LiYPaSe4 (Imma) by r2SCAN+rVV10 shifted to the HSE06 gap → refractive index n along [100] at λ = 589 nm 2.46, n (E ∥ b, λ = 589 nm) 2.49, refractive index n$_{c}$ at 589 nm 2.48
monoclinic C$_{14}$H$_{14}$N$_{2}$Na$_{2}$O$_{5}$ (Pc, No. 7) by r2SCAN+rVV10 shifted to the HSE06 gap → index of refraction at 589 nm for light polarized 6° from the c-axis 1.66, n (E ∥ b, λ = 589 nm) 1.88, index of refraction at 589 nm approximately perpendicular to the bc-plane 1.97
triclinic KCuPu$_{2}$Cl$_{8}$ (P$\bar{1}$, No. 2) by r2SCAN+rVV10 shifted to the HSE06 gap → n (λ = 589 nm, E at 42° to a) 1.81, n (λ = 589 nm, E at 52° to a) 1.86, index of refraction at 589 nm for light polarized 36° from the c-axis 1.88
triclinic C$_{10}$H$_{10}$Br$_{2}$Cu$_{2}$N$_{2}$ (P$\bar{1}$, No. 2) by r2SCAN+rVV10 shifted to the HSE06 gap → n (λ = 589 nm, E at 29° to a) 1.87, refractive index at 589 nm in a direction 34° from the b axis 2.23, index of refraction at 589 nm for light polarized 4° from the c-axis 2.75
tetragonal RaLa$_{2}$FeS$_{5}$ (I4/mcm, No. 140) by r2SCAN shifted to the HSE06 gap → ordinary refractive index at 589 nm 2.57, refractive index n$_{c}$ at 589 nm 0.57
triclinic C$_{14}$H$_{28}$CuN$_{2}$O$_{12}$S$_{2}$ (P$\bar{1}$, No. 2) by r2SCAN+rVV10 shifted to the HSE06 gap → index of refraction at 589 nm for light polarized 46° from the c-axis 1.52, n (λ = 589 nm, E at 13° to a) 1.68, refractive index at 589 nm in a direction 46° from the b axis 1.68
hexagonal BeO (P6$_{3}$/m, No. 176) by r2SCAN shifted to the HSE06 gap → ordinary refractive index at 589 nm 1.60, refractive index n$_{c}$ at 589 nm 1.61 [lab value: BeO (P63mc): refractive index 1.733 (single crystal, at 589 nm, along c, 298 K); BeO (hexagonal, P63mc): refractive index 1.719 (at 589 nm, in the basal plane, 298 K)]
triclinic C$_{28}$H$_{24}$CoN$_{18}$ (P$\bar{1}$, No. 2) by r2SCAN+rVV10 shifted to the HSE06 gap → n (λ = 589 nm, E at 27° to a) 1.61, index of refraction at 589 nm for light polarized 25° from the c-axis 1.66, refractive index at 589 nm in a direction 27° from the b axis 1.81
tetragonal Cs$_{5}$AgPoO$_{2}$ (P4/mmm, No. 123) by r2SCAN shifted to the HSE06 gap+SOC → ordinary refractive index at 589 nm 2.08, refractive index n$_{c}$ at 589 nm 2.22
rhombohedral Ag$_{3}$CuF$_{6}$ (R$\bar{3}$, No. 148) by r2SCAN shifted to the HSE06 gap → ordinary refractive index at 589 nm 1.63, refractive index n$_{c}$ at 589 nm 1.25
Ra2PdH6 (Cmce) by r2SCAN shifted to the HSE06 gap → refractive index n along [100] at λ = 589 nm 2.20, n (E ∥ b, λ = 589 nm) 2.51, refractive index n$_{c}$ at 589 nm 2.51
Na3LaSm2Se6 (C2/m) by r2SCAN+rVV10 shifted to the HSE06 gap → refractive index along c* at a wavelength of 589 nm 2.43, n (E ∥ b, λ = 589 nm) 2.60, refractive index n along [100] at λ = 589 nm 2.60
BaSrS2 (P63/mmc) by r2SCAN+rVV10 shifted to the HSE06 gap → ordinary refractive index at 589 nm 2.18, refractive index n$_{c}$ at 589 nm 2.23
CsSrAs (Pnma) by r2SCAN+rVV10 shifted to the HSE06 gap → refractive index n along [100] at λ = 589 nm 2.87, n (E ∥ b, λ = 589 nm) 2.83, refractive index n$_{c}$ at 589 nm 2.83
monoclinic AgAl$_{5}$Se$_{8}$ (C2, No. 5) by r2SCAN shifted to the HSE06 gap → index of refraction at 589 nm for light polarized 31° from the c-axis 2.51, n (λ = 589 nm, E at 31° to a) 2.52, n (E ∥ b, λ = 589 nm) 2.53
monoclinic AgZrBr$_{6}$ (C2/m, No. 12) by r2SCAN+rVV10 shifted to the HSE06 gap → index of refraction at 589 nm almost perpendicular to the ab-plane 2.20, n (λ = 589 nm, E at 13° to a) 2.25, refractive index at 589 nm in a direction 15° from the b axis 2.27
CaAsP (Cc) by r2SCAN shifted to the HSE06 gap → n (λ = 589 nm, E at 43° to a) 3.61, index of refraction at 589 nm for light polarized 18° from the c-axis 3.89, n (E ∥ b, λ = 589 nm) 4.06
monoclinic Na$_{2}$BaSi$_{2}$O$_{6}$ (P2$_{1}$, No. 4) by r2SCAN shifted to the HSE06 gap → n (E ∥ b, λ = 589 nm) 1.61, n (λ = 589 nm, E at 19° to a) 1.61, index of refraction at 589 nm for light polarized 21° from the c-axis 1.63
SrMgCr(PO4)2 (P-1) by r2SCAN+U shifted to the HSE06 gap → RI (λ = 589 nm, close to the ac-plane normal) 1.68, index of refraction at 589 nm for light polarized 32° from the c-axis 1.69, n (λ = 589 nm, E at 44° to a) 1.70
monoclinic GaVSe$_{3}$ (P2$_{1}$/m, No. 11) by r2SCAN+rVV10 shifted to the HSE06 gap → n (E ∥ b, λ = 589 nm) 2.01, index of refraction at 589 nm for light polarized 16° from the c-axis 2.40, n (λ = 589 nm, E at 22° to a) 3.34
rhombohedral RbInICl (R3m, No. 160) by r2SCAN+rVV10 shifted to the HSE06 gap → ordinary refractive index at 589 nm 2.07, refractive index n$_{c}$ at 589 nm 2.13
Li2Tl2SeS3 (C2) by r2SCAN shifted to the HSE06 gap → n (λ = 589 nm, E at 8° to a) 2.90, index of refraction at 589 nm almost perpendicular to the ab-plane 2.97, n (E ∥ b, λ = 589 nm) 2.99
Li(NH3)2NH2 (C2221) by r2SCAN+rVV10 shifted to the HSE06 gap → refractive index n along [100] at λ = 589 nm 1.58, n (E ∥ b, λ = 589 nm) 1.62, refractive index n$_{c}$ at 589 nm 1.56
rhombohedral Ra$_{2}$PCl (R$\bar{3}$m, No. 166) by r2SCAN+rVV10 shifted to the HSE06 gap → ordinary refractive index at 589 nm 2.68, refractive index n$_{c}$ at 589 nm 2.58